Calculated properties

At the r²SCAN level, orthorhombic MnW2VB4 in No. 44 shows a unit-cell volume of 153.4 Å³ and a number of atoms in the cell of 16.
According to r²SCAN, orthorhombic Pt2MoSi3 in No. 26 has a unit cell volume (12 atoms) of 176.5 Å³.
According to PET-OMat-S (machine-learned potential), rhombohedral Zr2Hf2CN3 in No. 166 has a volume of the conventional unit cell (hexagonal axes, 24 atoms) of 291.6 Å³.
According to PBEsol, Hf5Al2C3 in R-3m has a unit cell volume (hexagonal axes) of 464.8 Å³, a number of atoms in the cell of 30 and a volume per atom of 15.49 Å³.
At the r²SCAN level, orthorhombic RaCa2C2O6F2 in No. 63 shows a volume of the unit cell of 708.2 Å³ and a number of formula units Z of 4.
At the HSE06 level, monoclinic BaSbO3 in No. 12 shows a unit-cell volume of 302.9 Å³, a number of atoms in the cell of 20 and a volume per atom of 15.15 Å³.
According to r²SCAN, L12 Pt3Fe has a cell volume V of 58.60 Å³, a number of atoms in the cell of 4 and a volume per atom of 14.65 Å³.
According to r2SCAN+D3(BJ), monoclinic C3ClN in No. 11 has a unit-cell volume of 173.2 Å³ and a number of formula units Z of 2.
According to LDA, BaRhIrGa2 in I-4m2 has a volume of the conventional unit cell of 192.4 Å³ and a number of atoms in the cell of 10.
At the PBEsol level, tetragonal NiPtCo2Mo2 in No. 123 shows a cell volume of 77.01 Å³ and a number of atoms in the cell of 6.
According to PBEsol, TiTaO4 in P4/mmm has a unit cell volume of 58.26 Å³, a number of formula units Z of 1 and a volume per atom of 9.710 Å³.
At the r²SCAN level, tetragonal AlBe3Y in No. 119 shows a volume of the conventional unit cell of 144.3 Å³, a number of formula units Z of 2 and a volume per atom of 14.43 Å³.
According to BLYP, hexagonal ordered BaAg4Zn0.5Hg0.5 in No. 187 has a conventional cell volume (12 atoms) of 306.9 Å³.
According to GFN1-xTB (tight binding), Ga8SnGeO16 in P-1 has a cell volume of 299.7 Å³ and a number of formula units Z of 1.
At the PET-OMat-S (machine-learned potential) level, trigonal Al6CuNi2Pt in No. 156 shows a unit-cell volume (10 atoms) of 147.7 Å³.
At the PET-OMat-S+D3(BJ) (machine-learned potential) level, hexagonal CrP2 in No. 187 shows a cell volume of 41.22 Å³ and a number of formula units Z of 1.